Computed values

## PdAu2Sn4 (R-3m)
DFT-HSE06 results
volume of the conventional unit cell (hexagonal axes): 482.1 Å³
number of formula units Z: 3

## BiSb (F-43m)
MS2 results
unit-cell volume (Z = 4): 345.1 Å³

## Al5GaN6 (R3)
DFT-PBEsol results
volume of the unit cell (hexagonal axes): 387.3 Å³
number of atoms in the cell: 36

## ordered HgS0.8Te0.2 (I-4)
PET-OMat-S+D3(BJ) (machine-learned potential) results
cell volume V (20 atoms): 551.6 Å³
volume per atom: 27.58 Å³

## PaC2 (I4/mmm)
DFT-PBEsol results
conventional cell volume: 77.61 Å³
number of atoms in the cell: 6
volume per atom: 12.93 Å³

## Tl2Te3 (C2/c)
vdW-DF-cx results
volume of the unit cell (20 atoms): 643.6 Å³

## PtPd4 (R-3m)
DFT-r2SCAN results
unit cell volume (hexagonal axes): 225.2 Å³
number of atoms in the cell: 15

## TiGeSi (Cmmm)
HISS+SOC results
cell volume V (Z = 4): 176.8 Å³

## TiZrSn2O6 (Fm-3m)
TPSS results
unit cell volume (40 atoms): 526.8 Å³
volume per atom: 13.17 Å³

## TaMg3O2N2 (P4/mmm)
DFT-r2SCAN results
unit cell volume (Z = 1): 78.88 Å³

## 4H-SnS2
PET-OMat-S+D3(BJ) (machine-learned potential) results
unit cell volume (6 atoms): 136.0 Å³

## MoV2 (Fd-3m)
DFT-PBEsol results
unit cell volume: 332.8 Å³
number of atoms in the cell: 24

## AuNaHPS4 (P1)
WC results
cell volume: 180.8 Å³
number of atoms in the cell: 8
volume per atom: 22.60 Å³

## Sn4CoGd2 (Amm2)
DFT-r2SCAN results
unit cell volume: 338.0 Å³
number of formula units Z: 2
volume per atom: 24.14 Å³

## MgCd2ZnTe4 (I-4)
r2SCAN+rVV10 results
unit cell volume: 520.6 Å³
number of formula units Z: 2

## TiZrSi4 (Amm2)
DFT-PBEsol results
conventional cell volume: 181.5 Å³
number of formula units Z: 2

## LiZrHf2N (P4/mmm)
DFT-HSE06 results
conventional cell volume: 87.19 Å³
number of atoms in the cell: 5
volume per atom: 17.44 Å³

## NbIr3 (Pm-3m)
DFT-r2SCAN results
unit cell volume (4 atoms): 59.50 Å³
volume per atom: 14.87 Å³

## PdSrLi (P-6m2)
DFT-r2SCAN results
cell volume V (3 atoms): 73.02 Å³

## NiCuSn2 (Pmma)
DFT-PBE results
volume of the unit cell: 150.3 Å³
number of formula units Z: 2

## CaGeS2 (P21/m)
r2SCAN+rVV10 results
unit cell volume: 175.5 Å³
number of atoms in the cell: 8

## ordered Sn0.75Si0.25O2 (I-42m)
DFT-HSE06 results
cell volume (24 atoms): 250.9 Å³
volume per atom: 10.46 Å³

## NiPt2Mo (P4/mmm)
DFT (LDA) results
cell volume (Z = 1): 54.27 Å³

## Ni6LiAsP3 (P-6m2)
DFT-PBE results
volume of the unit cell: 134.4 Å³
number of atoms in the cell: 11

## LaMgNO (Pca2_1)
DFT-HSE06 results
unit cell volume: 250.7 Å³
number of formula units Z: 4
volume per atom: 15.67 Å³

## GeSi3 (Cmcm)
DFT-PBEsol results
volume of the unit cell: 336.8 Å³
number of formula units Z: 4
volume per atom: 21.05 Å³

## GaNiTi4C2 (P-6m2)
HSE12s results
unit cell volume: 101.5 Å³
number of formula units Z: 1

## In15YTe8Se16 (Cm)
HSEsol results
unit cell volume: 2756 Å³
number of atoms in the cell: 80

## MnNa2KS4 (I-42m)
r2SCAN+rVV10 results
volume of the unit cell (Z = 2): 394.9 Å³
volume per atom: 24.68 Å³

## AlNaO2 (P2_1/c)
DFT-PBEsol results
cell volume: 395.8 Å³
number of atoms in the cell: 32
volume per atom: 12.37 Å³

## Mn2Ag2AsS6 (C2/c)
MACE-MPA-0 (machine-learned potential) results
unit cell volume: 879.1 Å³
number of formula units Z: 4
volume per atom: 19.98 Å³

## MoTa (Cmmm)
DFT-PBE results
cell volume V: 67.65 Å³
number of formula units Z: 2